Simulation summary

Crystal; Space group; Case; Theory; Remark; Result
LiIrS2; R-3m, no. 166; -; vdW-DF-cx; -; volume 16 Å³ per atom
Sr5Al5Sb; P-6m2, no. 187; -; r2SCAN; -; "electrons per atom (filled shells, Al 3p) 2.7; band centre from the Fermi level (filled shells, Al 3p) -2.45 eV; electrons per atom (filled shells, Sb 5s) 1.8; band centre from the Fermi level (filled shells, Sb 5s) -9.34 eV; electrons per atom (filled shells, Sb 5p) 4.8; band centre from the Fermi level (filled shells, Sb 5p) -2.50 eV"
SrRuTeO6; P312, no. 149; -; r2SCAN; -; "bulk over shear modulus 2.27; longitudinal sound speed 5.52 km/s; transverse sound speed 2.91 km/s; mean sound speed 3.25 km/s; Debye temperature 400 K; minimum lattice thermal conductivity 1.1 W/(m K)"
NiPO4 (nickel(III) phosphate); Cmcm, no. 63; -; r2SCAN; -; "Curie temperature 95 K; mean field temperature 147 K; Curie Weiss temperature 147 K; magnon bandwidth 74 meV"
Cu2TaNbO6; C2/m; -; HSE06; -; formation energy -2.1 eV per atom
HfAu4; I4/m, no. 87; -; r2SCAN; -; "electrons per atom (filled shells, Hf 5d) 3.2; band centre from the Fermi level (filled shells, Hf 5d) -3.84 eV; electrons per atom (filled shells, Au 5d) 9.6; band centre from the Fermi level (filled shells, Au 5d) -5.52 eV"
Ag2C3S3(111) surface; P-1, no. 2; -; the study of adsorption in HSE06+D4 (starting from r2SCAN's structures); at this coverage; "adsorption energy of H by HSE06+D4 -0.31 eV; adsorption energy of H less that of CO by HSE06+D4 0.24 eV"
NH4Ge3O4(BO4); P-1; -; r2SCAN; -; "elastic constant (C24) 19.1 GPa; elastic constant (C25) -7.4 GPa; elastic constant (C26) -11.5 GPa; elastic constant (C34) 0.6 GPa; elastic constant (C35) -21.4 GPa; elastic constant (C36) -2.3 GPa"
La2MgNi4Ga3; P-4m2; -; r2SCAN; -; "states at the Fermi level per eV per atom of its element (La 5d) 0.85; states at the Fermi level per eV per atom of its element (La 4f) 0.098; states at the Fermi level per eV per atom of its element (Ni 3d) 0.59; states at the Fermi level per eV per atom of its element (Ga 4s) 0.056; states at the Fermi level per eV per atom of its element (Ga 4p) 0.69"
NbMnIr; Imma, no. 74; neutral missing Ir atom (v_{Ir}), Ir-rich conditions; r2SCAN; -; formation energy 3.3 eV
MgCdZnP2; I4_1/acd, no. 142; temperature: 300; Boltzmann equation in PET-MAD, on a structure that the potential relaxed and DFT didn't; -; "share of the lattice thermal conductivity that is tunnelling between modes at 300 K by the Boltzmann equation in a learned potential 38.85 %; share of the heat-carrying phonons' scattering that is by four-phonon collisions at 300 K by the Boltzmann equation in a learned potential 10.5 %; free path beyond which half of the heat is carried at 300 K by the Boltzmann equation in a learned potential 23.4 nm; lattice thermal conductivity along a at 300 K by the Boltzmann equation in a learned potential 0.75 W/(m K); lattice thermal conductivity along b at 300 K by the Boltzmann equation in a learned potential 0.75 W/(m K); lattice thermal conductivity along c at 300 K by the Boltzmann equation in a learned potential 0.61 W/(m K)"
C3H3O3N2Br; P2_1/m, no. 11; -; r2SCAN+rVV10; -; "bulk over shear modulus 1.86; longitudinal sound speed 3.15 km/s; transverse sound speed 1.77 km/s; mean sound speed 1.97 km/s; Debye temperature 260 K; minimum lattice thermal conductivity 0.73 W/(m K)"
Sc3Zr3RuTe2; P-62m, no. 189; -; r2SCAN; -; "quadrupole coupling size (Zr) 21.2 MHz; highest NQR line (Zr) 5.76 MHz; field gradient Vzz (Ru) 5.19 ×10²¹ V/m²; field gradient's asymmetry (Ru) 0.00; quadrupole coupling size (Ru) 57.8 MHz; highest NQR line (Ru) 17.3 MHz"
Au5In2Ge2; C2/m; -; r2SCAN; -; resistivity times mean free path along worst axis 18.5 ×10⁻¹⁶ Ω m²
chalcopyrite CuBSe2; -; -; r2SCAN shifted to the HSE06 gap; -; "theoretical onset above band gap 0.64 eV; onset of direct absorption at 10 per μm 3.42 eV; direct absorption at 589 nm 0.00 per μm; efficiency of an ideal solar cell 0.5 μm thick by direct absorption 3.3 %"
NbFe6Ge6; P6/mmm, no. 191; -; r2SCAN; -; states at the Fermi level 0.49 per eV per atom
Pd4Bi; Imma, no. 74; -; r2SCAN; -; "field gradient Vzz (Bi) 13.5 ×10²¹ V/m²; field gradient's asymmetry (Bi) 0.67; quadrupole coupling size (Bi) 138 MHz; highest NQR line (Bi) 22.2 MHz"
HgCdTe2(001) [P-4m2] [zincblende (100)] on a CaSc2O4(001) [Pnma] substrate; -; -; r2SCAN+rVV10 with HSE06 band edges; -; "valence offset (film less substrate) 2.02 eV; conduction offset (film less substrate) -2.75 eV"
Al0.25Hf0.125O0.625 glass; -; Si dopant on an Al site (Si_{Al}), site average at E_F = E_v, reservoirs: elemental Si and fcc Al metal; r2SCAN; "the same calculation in HSE06 failed its lab check; a learned potential made the glass"; "formation energy (charge +1) -1.20 eV; formation energy (charge 0) 2.83 eV; formation energy (charge -1) 6.28 eV"
Ag7Cu3; C2/m, no. 12; at 4 GPa; r2SCAN+D3(BJ)-ATM; -; density of states within about 0.2 eV of the Fermi level 0.252 states/eV per atom
Ta3NbW2Cu2; Pmm2; -; r2SCAN; -; formation energy 0.0 eV per atom
Li2SnBr6; R-3, no. 148; -; r2SCAN+rVV10; -; formation energy -1.2 eV per atom
K4MnAs2S8; P2/c, no. 13; -; r2SCAN+rVV10; -; magnetic moment 0.0 μB per atom
ZnHf2In3; P2/m; -; PBEsol; -; volume 20 Å³ per atom